When AgIn<sub>5</sub>Se<sub>4</sub>S<sub>4</sub> in P-42m, tetragonal is calculated with r2SCAN+rVV10, the vibrational entropy S<sub>vib</sub> at T = 50 K is 97 J/(mol K), the vibrational entropy S<sub>vib</sub> at T = 100 K is 218 J/(mol K), the vibrational entropy S<sub>vib</sub> at T = 200 K is 406 J/(mol K), the vibrational entropy S<sub>vib</sub> at T = 298 K is 532 J/(mol K), the vibrational entropy S<sub>vib</sub> at T = 600 K is 769 J/(mol K) and the vibrational entropy S<sub>vib</sub> at T = 1000 K is 945 J/(mol K).
We ran r2SCAN meta-GGA on Y3AgAl8 in R3m and found that its hull distance is 108 meV/atom, its cohesion energy is 4.04 eV atom⁻¹, its density of states at the Fermi energy is 0.50 per eV per atom, its band-structure Sommerfeld coefficient γ<sub>band</sub> is 14.2 mJ/(mol K²) and its calculated density is 4.15 g cm⁻³.
When Ni<sub>3</sub>Pd<sub>12</sub>Zn in P4/mmm, tetragonal is calculated with r2SCAN meta-GGA, the hull distance is 49 meV/atom, the cohesion energy is 4.10 eV atom⁻¹, the density of states at the Fermi energy is 1.20 per eV per atom, the band-structure Sommerfeld coefficient γ<sub>band</sub> is 45.3 mJ/(mol K²) and the calculated density is 11.14 g cm⁻³.
When Co<sub>2</sub>Ni<sub>5</sub>Pt<sub>5</sub> in C2/m, monoclinic is calculated with r2SCAN meta-GGA, the hull distance is 19 meV/atom, the cohesion energy is 5.20 eV atom⁻¹, the density of states at the Fermi energy is 0.85 per eV per atom, the band-structure Sommerfeld coefficient γ<sub>band</sub> is 23.9 mJ/(mol K²), the calculated density is 15.02 g cm⁻³ and the SOC-corrected formation energy is -0.102 eV atom⁻¹.